Computed values

formula  symmetry  method  calculated energy gap for one spin direction [eV]
Ni3CuCs2F12  R-3m  HSE06  5.70
Ba(BF4)3  P63/m  HSE06  10.96